DFT results

Calculations on indium monotelluride in No. 194 with PBE+D3(BJ) yield a volume of the conventional unit cell of 283.6 Å³ and a number of atoms in the cell of 8.

Calculations on MgHg3S2Te2 in No. 160 with vdW-DF2 yield a volume of the conventional unit cell (hexagonal axes) of 815.0 Å³, a number of atoms in the cell of 24 and a volume per atom of 33.96 Å³.

Calculations on Zr2NiAu3 in No. 99 with MACE-MPA-0 (machine-learned potential) yield a volume of the conventional unit cell of 108.4 Å³, a number of formula units Z of 1 and a volume per atom of 18.06 Å³.

Calculations on MoNi12Al3 in No. 123 with r2SCAN yield a volume of the conventional unit cell (16 atoms) of 177.6 Å³.

With r2SCAN, we obtain for LaTh2Ir3Cd3 in No. 38 a volume of the conventional unit cell of 407.4 Å³, a number of atoms in the cell of 18 and a volume per atom of 22.63 Å³.

Calculations on Mg3Hg in No. 221 with PBE yield a volume of the conventional unit cell of 83.79 Å³ and a number of formula units Z of 1.

Calculations on Th3Ir in No. 221 with PBE yield a volume of the conventional unit cell of 107.6 Å³ and a number of atoms in the cell of 4.

Calculations on Mg2Co3O5 in No. 44 with MACE-MPA-0 (machine-learned potential) yield a volume of the conventional unit cell of 244.7 Å³, a number of atoms in the cell of 20 and a volume per atom of 12.24 Å³.

Calculations on NbVO5 in Pnma with r2SCAN yield a volume of the conventional unit cell of 380.8 Å³ and a number of formula units Z of 4.

With r2SCAN, we obtain for BiTiF6 in No. 148 a volume of the conventional unit cell (hexagonal axes) of 371.3 Å³, a number of formula units Z of 3 and a volume per atom of 15.47 Å³.

Calculations on ordered Ga0.75Al0.25Sb in No. 215 with r2SCAN+rVV10 yield a volume of the conventional unit cell (8 atoms) of 229.0 Å³.

Calculations on Hf3MoS5Te3 in P3m1 with rev-vdW-DF2 yield a volume of the conventional unit cell of 281.5 Å³ and a number of formula units Z of 1.

With SevenNet-0 (machine-learned potential), we obtain for Li3LaCSe in No. 156 a volume of the conventional unit cell (6 atoms) of 96.13 Å³.

Calculations on cubic SrHfO3 in Pm-3m with PBEsol yield a volume of the conventional unit cell (5 atoms) of 69.21 Å³.

Calculations on 2H delafossite YCuO2 with r2SCAN+D3(BJ)-ATM yield a volume of the conventional unit cell (Z = 2) of 121.6 Å³.

With r2SCAN, we obtain for BaPrAlO4 in No. 19 a volume of the conventional unit cell (28 atoms) of 411.0 Å³.